The (110) surface of Zr3FeN (Cmcm) (6.2 Å film) was studied in PBEsol+DMFT, where its electronic heat capacity coefficient equals 17.950 mJ/(mol K²). Within r2SCAN, AgLa2Pt3Zn4 (P-4m2, tetragonal) is found to have an energy above hull (E_hull) of 48 meV/atom, an E_coh of 4.11 eV atom⁻¹, a DOS at the Fermi level of 0.53 per eV per atom, a Sommerfeld parameter γ from the bare DOS at E_F of 12.5 mJ/(mol K²), a calculated density of 10.46 g/cm³ and a ΔE_f with SOC of -0.723 eV atom⁻¹. Within r2SCAN, Pd2SnTi2 (Cmcm, orthorhombic) is found to have an energy above hull (E_hull) of 58 meV/atom, an E_coh of 4.71 eV atom⁻¹, a DOS at the Fermi level of 0.50 per eV per atom, a Sommerfeld parameter γ from the bare DOS at E_F of 5.95 mJ/(mol K²), a calculated density of 8.54 g/cm³ and a ΔE_f with SOC of -0.542 eV atom⁻¹. manganese aluminium boride MAB phase (Mn2AlB2) (uniaxial strain ∥ [001]: -1%) was studied in PBEsol+DMFT, where its electronic heat capacity coefficient equals 15.185 mJ/(mol K²). amorphous As30Ge12S32Te26 was studied in r²SCAN+rVV10 (remark: a learned potential made the glass), where its phonon entropy S_ph (T = 300 K) equals 4.64 k_B per atom and its vibrational zero-point energy equals 30.9 meV/atom. CoMo3 (Immm) was studied in PBEsol+DMFT, where its electronic heat capacity coefficient equals 24.564 mJ/(mol K²). Within r2SCAN, CoMnPtTi (F-43m, cubic) is found to have an energy above hull (E_hull) of 8 meV/atom, an E_coh of 5.20 eV atom⁻¹, a DOS at the Fermi level of 0.40 per eV per atom, a Sommerfeld parameter γ from the bare DOS at E_F of 3.80 mJ/(mol K²), a calculated density of 10.45 g/cm³ and a ΔE_f with SOC of -0.621 eV atom⁻¹. BaCuPd (P-6m2, hexagonal) was studied in r2SCAN, where its energy above hull (E_hull) equals 65 meV/atom, its E_coh equals 3.67 eV atom⁻¹, its DOS at the Fermi level equals 0.36 per eV per atom, its Sommerfeld parameter γ from the bare DOS at E_F equals 2.55 mJ/(mol K²) and its calculated density equals 6.79 g/cm³. Within r2SCAN, Ti4CN3 (Pm-3m) is found to have a constant-pressure heat capacity at 300 K of 149.6 J/(mol K), a heat capacity per unit mass at 300 K of 0.609 J/(g K) and an electronic part of the specific heat of 2.4 J/(mol K). CoGeMgRh (F-43m, cubic) was studied in r2SCAN, where its energy above hull (E_hull) equals 126 meV/atom, its E_coh equals 4.27 eV atom⁻¹, its DOS at the Fermi level equals 0.23 per eV per atom, its Sommerfeld parameter γ from the bare DOS at E_F equals 2.16 mJ/(mol K²) and its calculated density equals 8.09 g/cm³. The (0001) face of Pd3Rh2 (R-3m, rhombohedral) (11.1 Å thick film) was studied in PBEsol+DMFT, where its electronic heat capacity coefficient equals 37.885 mJ/(mol K²). Within PBEsol+DMFT, MoTa3 (P21/m, monoclinic) is found to have an electronic heat capacity coefficient of 8.952 mJ/(mol K²).